- La3YIn2 [Pmc2_1]: DFT (r2SCAN) ε_2^inter(0.5 eV) 56, ε_2^inter(0.75 eV) 52, ε_2^inter(1 eV) 41, ε_2^inter(1.25 eV) 32, ε_2^inter(1.5 eV) 31, ε_2^inter(2 eV) 21
- Fe2Pt3Zn [P4/mmm]: DFT (r2SCAN) ε_2^inter(0.5 eV) 20, ε_2^inter(0.75 eV) 17, ε_2^inter(1 eV) 25, ε_2^inter(1.25 eV) 23, ε_2^inter(1.5 eV) 22, ε_2^inter(2 eV) 25
- Nd2Mn3Cu9As7 [P-6]: DFT (r2SCAN) ε_2^inter(3 eV) 15, ε_2^inter(5 eV) 8.2
- Au6Zn2In [C2/m]: DFT (r2SCAN) ε_2^inter(3 eV) 5.4, ε_2^inter(5 eV) 4.1
- Sc2Rh4GaAl [P4/mmm]: DFT (r2SCAN) ε_2^inter(0.5 eV) 51, ε_2^inter(0.75 eV) 52, ε_2^inter(1 eV) 42, ε_2^inter(1.25 eV) 32, ε_2^inter(1.5 eV) 26, ε_2^inter(2 eV) 18
- Cs3Tl2Br5Cl2 [I4/mmm]: r2SCAN+rVV10 ε_2^inter(0.5 eV) 6.3, ε_2^inter(0.75 eV) 0.69, ε_2^inter(1 eV) 0.00, ε_2^inter(1.25 eV) 0.00, ε_2^inter(1.5 eV) 0.00, ε_2^inter(2 eV) 0.42
- Y3SiS2 [Immm]: DFT (r2SCAN) ε_2^inter(3 eV) 7.6, ε_2^inter(5 eV) 6.0
- Zr5Si4 [P6_3/mcm]: DFT (r2SCAN) ε_2^inter(0.5 eV) 44, ε_2^inter(0.75 eV) 30, ε_2^inter(1 eV) 27, ε_2^inter(1.25 eV) 22, ε_2^inter(1.5 eV) 21, ε_2^inter(2 eV) 21